Q: What does r2SCAN+rVV10 give for TaNaOCl4 in C2?
A: The computed monolayer energy gap is 3.32 eV, the computed smallest direct gap of the isolated layer is 3.43 eV and the computed monolayer band gap with spin-orbit coupling is 3.24 eV.

Task: estimate the r2SCAN+SOC result for AuAgBaSiTe4 in C2 (remark: The undoped crystal's own electrons and holes change the coefficient by 10 μV/K or more up to 10¹⁸ per cm³ at 300 K, up to 10¹⁹ at 600 K and up to 10¹⁹ at 900 K, and the second set's often at heavier doping and lower temperature too. Those values hang on the gap, and on giving electrons and holes the same relaxation time. r2SCAN usually makes a gap too narrow. HSE06 gives these bands a gap of 0.44 eV).
Answer: smallest principal value of intrinsic σ/τ at 300 K 0.010 ×10¹⁸ per Ω m s, smallest principal value of intrinsic σ/τ at 600 K 0.30 ×10¹⁸ per Ω m s and smallest principal value of intrinsic σ/τ at 900 K 1.1 ×10¹⁸ per Ω m s

Q: What does r2SCAN meta-GGA give for Sr3Nb2As4 (strontium niobium arsenide) in Pmc21?
A: The cell volume per atom is 27 Å^3/atom.

Q: What does HSE06 hybrid DFT give for the AcBr2I (100) surface in Cmcm (9.6 Å film)?
A: The mean distance to the closest neighbouring atom is 3.109 Å, the slab thickness between the outermost nuclei is 7.522 Å and the minimum atomic pair distance r_min is 3.031 Å.

Task: estimate the HSE06 hybrid DFT result for K6H2ClF3 in C2/m.
Answer: computed direct band gap 5.05 eV and computed band gap in the presence of spin-orbit coupling 4.84 eV

Task: estimate the DFT (PBEsol) result for SrPdAuSi2 (strontium palladium gold silicide) in I-4m2 (+2.4% uniaxial strain along [110], other dimensions held).
Answer: lowest zone-centre optic mode frequency (negative when imaginary) 50.93 1/cm

Q: What does r2SCAN+rVV10 give for TlGaO2 in Ima2?
A: The formation energy per atom is -1.6 eV/atom.

Task: estimate the PBEsol+DMFT result for RhSb2 in P21/c (-1.2% uniaxial strain along [100]).
Answer: largest lasting magnetic moment of any d shell in the paramagnetic regime 0.000 μB, max. instantaneous d moment 1.144 μB and quasiparticle mass enhancement 1.032

Task: estimate the PBEsol+DMFT result for VCoPtPd in I-4m2.
Answer: largest lasting magnetic moment of any d shell in the paramagnetic regime 0.709 μB and max. instantaneous d moment 1.981 μB

Q: What does PET-OMAD-S (machine-learned potential) give for In3As2Sb in Immm (+3% biaxial strain in the (001) plane, other dimensions held)?
A: The E(ε) − E(0) is 16.08 meV per atom and the average in-plane stress (tensile positive) is 3.296 GPa.

Task: estimate the r2SCAN meta-GGA result for sulvanite-type NbCu3Se4 (remark: signs depend on the cell's orientation).
Answer: electrooptic constant r41 0.80 pm/V

Q: What does r2SCAN with HSE06 band edges give for a substitutional magnesium impurity at the lanthanum site in LaHPo in P-6m2 (in the growth that favours it most)?
A: The formation energy at the VBM for charge state +3 is 2.04 eV, the formation energy at the VBM for charge state +1 is 1.39 eV and the formation energy at the VBM for charge state -1 is 3.62 eV.

Task: estimate the r2SCAN+rVV10 result for TaP4S6Cl5 in P-1.
Answer: effective mass of holes in a direction inclined at 20° to [1−10] 5.7 m_e, effective mass of holes in a direction inclined at 14° to [110] 7.0 m_e and hole effective mass at 10 degrees from the crystallographic c direction 18 m_e

Task: estimate the r2SCAN meta-GGA result for Co6Sn4B in P63/mmc.
Answer: electric field gradient Vzz at Co -3.31 ×10²¹ V/m², η of the EFG at Co 0.62, magnitude of e²qQ/h at the Co site 33.6 MHz, highest nuclear quadrupole resonance frequency of cobalt 6.91 MHz, electric field gradient Vzz at B -0.23 ×10²¹ V/m² and η of the EFG at B 0.01

Task: estimate the r2SCAN meta-GGA result for Ba2AgSn6 in P-3m1.
Answer: mean Bader effective charge QB of Ba 1.22 e, mean Bader effective charge QB of Ag -0.35 e and mean Bader effective charge QB of Sn -0.35 e

Q: What does r2SCAN+rVV10 give for Ba2Sb3 in P21/c?
A: The formation energy per atom is -1.1 eV/atom.

Q: What does HSE06 hybrid DFT give for HfSnMo2O10 in P-1?
A: The formation energy per atom is -2.2 eV/atom.

Q: What does PBE0 give for a gallium–lanthanum defect pair (Ga_Hf–La_Zr) in HfZrO4 (hafnium zirconium oxide) in Pc (an ordered alloy) (remark: the host may rearrange around Ga_Hf–La_Zr(0))?
A: The association energy for (Ga_Hf-La_Zr)[0] from Ga_Hf[0] + La_Zr[0] (positive means attraction) is 1.46 eV.

Q: What does rVV10 give for HfPtS4 (hafnium platinum sulfide) in P-3m1 (-1% biaxial strain in the (0001) plane)?
A: The lowest zone-centre optic mode frequency (negative when imaginary) is 27.54 1/cm.

Task: estimate the DFT (PBEsol) result for Mg2NiO4 in Cmmm (on the lattice of Mg2PdO4) (remark: doubtful).
Answer: harmonic mean of the directional hole effective masses 3.381 m_e

Task: estimate the r2SCAN meta-GGA result for LuVB2O6 in R-3.
Answer: formation energy per atom -3.0 eV/atom

Q: What does r2SCAN meta-GGA give for Ta2W2MoN5 (tantalum tungsten molybdenum nitride) in P3m1?
A: The density of states within about 0.2 eV of the Fermi energy is 0.416 states/eV per atom.

Q: What does r2SCAN meta-GGA give for corundum-type Ta2Mg4O9?
A: The Δa/a0 in percent at a ΔV/V0 of 1% is 0.31 and the percent change in lattice parameter c per 1% change in volume is 0.37.

Task: estimate the DFT (PBEsol) result for Sn2Si2CGe3 in Amm2 (at 6 GPa).
Answer: computed energy band gap 0.0 eV